DFT results

According to DFT-r2SCAN, the (112) face of TaW7 intermetallic [P4/mmm] has a WF of 4.80 eV.
According to DFT-r2SCAN, the (10-11) surface of Zr3Pd4 [R-3] (ending in Zr over Pd) has a WF of 3.87 eV.
At the DFT-r2SCAN level, the (010) face of Tb2Ni2In intermetallic [Cmmm] (outermost layer In, subsurface Tb) shows a WF of 4.15 eV.
In experiments on Cu3Ge (ε1, orthorhombic, Pmmn), the work function is 4.47 eV (film, epitaxial on c-plane sapphire, average, calibrated against HOPG, KPFM). At the DFT-r2SCAN level, the (221) face of Cu3Ge (copper germanide) [Pm-3m] shows a WF of 4.65 eV.
According to DFT-r2SCAN, the (010) face of BaPtCd2 intermetallic [Cmcm] (outermost layer Ba, subsurface 2 Cd) has a WF of 2.23 eV.
At the DFT-r2SCAN level, a slab cut parallel to the (100) plane of Y4Ru3Ni intermetallic (~7 Å thick ({110} of the parent cubic lattice), outermost Ni replaced by Co) (remark: doubtful) shows a WF of 3.66 eV.
According to HSEsol, the (010) surface of KRuPb2O6 [P21/c] (9.4 Å film) (remark: doubtful) has a WF of 5.52 eV.
According to DFT-r2SCAN, the (111) face of Hf2Ni intermetallic [I4/mcm] (NSP calculation) has a WF of 3.81 eV.
According to DFT-PBEsol, the (100) face of Ti2Ag3 intermetallic [P4/nmm] (t_film = 8.3 Å) (remark: doubtful) has a WF of 3.98 eV.
At the HSE03 level, the (100) surface of Ga3NPSb [Imm2] (3.7 Å film) shows a WF of 4.30 eV.
At the DFT-r2SCAN level, a Heusler ScNi2In(100) slab (outermost layer ScIn, subsurface 2 Ni) shows a WF of 3.74 eV.
According to DFT-r2SCAN, the (10-11) face of Lu2CoAl3 intermetallic [P63/mmc] (outermost layer half a plane of Lu, subsurface Lu and 2 Al) has a WF of 3.05 eV.
At the DFT-r2SCAN level, the (101) surface of Ba2Pd4In3Sn [P-4m2] (ending in Ba over PdSn) shows a WF of 2.73 eV.
According to DFT-r2SCAN, the (100) surface of La6Mg23Sb [Fm-3m] (ending in 4 Mg over La4Mg3Sb) has a WF of 3.71 eV.
According to DFT-r2SCAN, the (110) face of Y5Ir3 intermetallic [P4/ncc] (outermost layer half a plane of Y, subsurface Ir) has a WF of 3.04 eV.
At the DFT-r2SCAN level, a hexagonal Mn3Ge(0001) slab [P63/mmc] shows a WF of 4.20 eV.